{"formula": "Ta3Nb2ReRu4 intermetallic", "sg": "R-3m", "xc": "DFT-PBE", "energy of formation [eV per atom]": -0.3}
{"formula": "NiAs-type CuSn", "sg": "P6_3/mmc", "case": "+2% [0001] uniaxial strain", "xc": "DFT (r2SCAN)", "resistivity times mean free path, ρλ (in the basal plane) [10⁻¹⁶ Ω m²]": 8.656, "resistivity times mean free path, ρλ (along c) [10⁻¹⁶ Ω m²]": 10.43, "energy relative to the unstrained cell [meV/atom]": 2.830, "uniaxial stress, positive in tension [GPa]": 2.438}
{"formula": "BeTe", "sg": "F-43m", "case": "(110) surface, 9.9 Å film", "xc": "DFT-PBEsol", "surface electron affinity [eV]": 3.9}
{"formula": "Ti2CS MAX phase", "xc": "DFT-PBEsol", "resistivity at 300 K of a square wire 8 nm wide [μΩ cm]": 42.0, "product of density and phonon-limited resistivity at 300 K [μΩ cm g/cm³]": 69.2}